{"formula": "zinc-blende AlSb", "case": "pressure: 1 GPa", "xc": "HSE06", "computed minimum direct band gap [eV]": 2.417, "experimental value": "AlSb (F-43m) at ambient pressure: smallest direct gap 2.2 eV (Gamma-point gap)"}
{"formula": "tetragonal Sr₅Ni₂Sb", "sg": "I4/mcm", "xc": "r²SCAN", "crystallographic density Dx [g cm⁻³]": 4.34, "decomposition energy ΔEd (compound minus competing phases) [meV/atom]": 100, "cohesive energy [eV atom⁻¹]": 2.93, "electronic density of states at the Fermi level N(EF) [per eV per atom]": 0.67}
{"formula": "orthorhombic YMgAlSe₄", "sg": "Imma", "case": "zirconium replacing yttrium", "xc": "HSE06", "E(+1/0) - E_VBM [eV]": 1.36, "E_CBM - E(+1/0) [eV]": 0.03}
{"formula": "orthorhombic MgBi₂", "sg": "Cmcm", "xc": "r2SCAN+rVV10", "Bi 6s orbital occupancy per atom": 1.9, "occupied Bi 6s band centre relative to EF [eV]": -10.97, "Bi 6p orbital occupancy per atom": 3.6, "occupied Bi 6p band centre relative to EF [eV]": -2.69}
{"formula": "tetragonal NaCeO₂", "sg": "I4₁/amd", "xc": "r2SCAN+U", "computed band-gap energy [eV]": 1.2}
{"formula": "orthorhombic SrGeSe₂", "sg": "Pmc2₁", "xc": "HSE06 + spin-orbit coupling", "Seebeck coefficient S of the undoped material at 600 K [uV/K]": -254, "Seebeck coefficient S of the undoped material at 900 K [uV/K]": -214}
{"formula": "tetragonal Mo₂RuCo", "sg": "P4/mmm", "xc": "vdW-DF-cx", "cell volume per atom [Å³ per atom]": 14}
{"formula": "cubic NaReF₆", "sg": "Fm-3m", "xc": "PBEsol", "maximum local spin moment [μ_B]": 1.592, "Hill-averaged Poisson ratio": 0.331}
{"formula": "monoclinic ordered In₀.₂₅Ga₀.₇₅N", "sg": "Cm", "case": "vacancy on the gallium sublattice, 2a site at x = 0.75, y = 0, z = 0.09, in equilibrium with the competing phases the host would decompose into", "xc": "r2SCAN with HSE06 band edges", "remark": "further charges may be stable", "midgap formation energy [eV]": 5.91}
{"formula": "trigonal Hf₃SSe₃Te₂", "sg": "P3m1", "xc": "r2SCAN+D3(BJ)", "E_form [eV atom⁻¹]": -1.4}
{"formula": "tetragonal TiPtNiZn", "sg": "I-4m2", "xc": "PBEsol", "remark": "without LO-TO splitting", "maximum zone-center phonon frequency (no LO-TO splitting) [cm⁻¹]": 280}
{"formula": "Ba2Pd(OH)6", "sg": "P21/c", "xc": "HSE06", "computed min. direct gap [eV]": 4.29, "computed band gap in the presence of spin-orbit coupling [eV]": 4.15}
{"formula": "monoclinic SnIrS₃", "sg": "P2₁/m", "xc": "r2SCAN+rVV10", "width of the energy range where the principal components of Re ε differ in sign [eV]": 0.06, "⟨ε2^inter⟩ (800–2500 nm)": 7.9}
{"formula": "hexagonal LaMg₂Ni₃", "sg": "P6/mmm", "xc": "r²SCAN", "abs(CQ) for Mg [MHz]": 12.1, "highest pure quadrupole resonance frequency of magnesium [MHz]": 3.63, "Ni-site Vzz [×10²¹ V/m²]": -9.14, "EFG asymmetry parameter η at the Ni site": 0.99, "abs(CQ) for Ni [MHz]": 35.8, "highest pure quadrupole resonance frequency of nickel [MHz]": 20.6}
{"formula": "tetragonal FeGa₂S₄", "sg": "P-42m", "xc": "optB88-vdW", "remark": "not the ground state; doubtful: it includes the strain energy of another functional's geometry", "E_form [eV atom⁻¹]": -0.7}
{"formula": "Ba2AgAu6Sn", "sg": "C2/m", "xc": "r²SCAN", "Ba 5p orbital occupancy per atom": 6.0, "occupied Ba 5p band centre relative to EF [eV]": -13.98, "Ag 4d orbital occupancy per atom": 9.9, "occupied Ag 4d band centre relative to EF [eV]": -4.71, "Au 5d orbital occupancy per atom": 9.8, "occupied Au 5d band centre relative to EF [eV]": -4.43}
{"formula": "Ga2TeS", "sg": "P63mc", "xc": "HSE06+D3", "cell volume per atom [Å³ per atom]": 26}
{"formula": "triclinic BaHf₁₅O₃₁", "sg": "P1", "xc": "HSE06", "computed band gap in the presence of spin-orbit coupling [eV]": 5.60}
{"formula": "orthorhombic Ba₂AlTiTe₅", "sg": "Cmc2₁", "xc": "r2SCAN+rVV10", "E_form [eV atom⁻¹]": -1.3}
{"formula": "rhombohedral RhPd₂AgIn₄", "sg": "R-3m", "xc": "r²SCAN", "B0 [GPa]": 123}
{"formula": "orthorhombic CoNi₂Zn₃", "sg": "Cmmm", "xc": "r²SCAN", "saturation magnetization [T]": 0.24, "spin polarization at the Fermi level [%]": -12}
{"formula": "CsHgScSe3", "sg": "P3m1", "xc": "HSEsol", "electronic part of the relative permittivity (εel)": 6.39, "min. optical phonon freq. (Γ point) [cm⁻¹]": 28, "top of the phonon spectrum at Γ with the LO–TO correction applied [cm⁻¹]": 284}
{"formula": "rhombohedral Pt₂Cu₃", "sg": "R-3m", "case": "(0001) in-plane biaxial strain of -1.2%", "xc": "PBEsol", "lowest zone-center optical phonon frequency (negative if imaginary) [cm⁻¹]": 45.70}
{"formula": "monoclinic Mo₂InGaO₆", "sg": "Pm", "xc": "HSE06", "remark": "doubtful", "computed band-gap energy [eV]": 0.8}
{"formula": "monoclinic CsRbGe₂F₆", "sg": "Pm", "xc": "PBEsol", "lowest zone-center optical phonon frequency (negative if imaginary) [cm⁻¹]": 32.74}
{"formula": "monoclinic Sr₂Sn(OH)₈(100) surface", "sg": "P2₁/c", "xc": "r²SCAN", "surface ionisation energy [eV]": 5.7}
{"formula": "trigonal AlGeTe", "sg": "P-3m1", "xc": "vdW-DF3-opt2", "magnetic moment per atom [μ_B/atom]": 0.0}
{"formula": "Rb3Y3NpS8", "sg": "R-3m", "xc": "r2SCAN+rVV10", "magnetic moment per atom [μ_B/atom]": 0.0}
{"formula": "LaNiSb2", "sg": "P4/nmm", "xc": "optB88-vdW", "electronic density of states near the Fermi level (within about 0.2 eV) [states/eV per atom]": 0.635}
{"formula": "Ti2Au3Al", "sg": "P2/m", "xc": "r²SCAN", "magnetic moment per atom [μ_B/atom]": 0.0}
{"formula": "triclinic C₈H₇CoN₃O₂S₂", "sg": "P-1", "xc": "r2SCAN+rVV10", "N 2p orbital occupancy per atom": 3.3, "occupied N 2p band centre relative to the VBM [eV]": -5.13, "H 1s orbital occupancy per atom": 0.6, "occupied H 1s band centre relative to the VBM [eV]": -6.92, "S 3p orbital occupancy per atom": 4.3, "occupied S 3p band centre relative to the VBM [eV]": -3.01}
{"formula": "rhombohedral Sc₄Ni₂RhCu", "sg": "R-3m", "xc": "r²SCAN", "modulus of rigidity [GPa]": 52.0, "elastic modulus (E) [GPa]": 136, "Poisson's coefficient ν": 0.31, "crystallographic density Dx [g cm⁻³]": 5.94, "hydrostatic bulk modulus [GPa]": 117, "universal anisotropy index A^U": 0.00}